{"formula": "RbPF6", "sg": "No. 205", "xc": "r²SCAN", "crystal density [g/cm3]": 3.26, "formation energy with respect to competing phases [meV atom⁻¹]": -213, "energy of cohesion [eV atom⁻¹]": 4.20}